Calculated properties

Compound  Space group  Functional  Result
C6HCl6N  Pbcm  r²SCAN+rVV10  ΔE_hull 133 meV/atom; cohesive energy 4.49 eV per atom; mass per unit volume 2.06 g/cc
Heusler ScAu2Al  -  r2SCAN meta-GGA  formation enthalpy -0.73 eV per atom
Cs2NaGdSb2  Ibam  r²SCAN+rVV10 shifted to the HSE06 gap  calculated energy difference ΔE (absorption onset minus band gap) 0.37 eV; direct absorption onset at α = 10 μm⁻¹ 2.21 eV; α_direct at λ = 589 nm 1.6 per μm; photovoltaic efficiency limit of a 0.5 μm film from direct optical transitions 19.8 %
AgGaGeS4  I-4  r2SCAN meta-GGA  lowest Γ-point phonon frequency excluding acoustic modes (imaginary reported as negative) 59.02 cm-1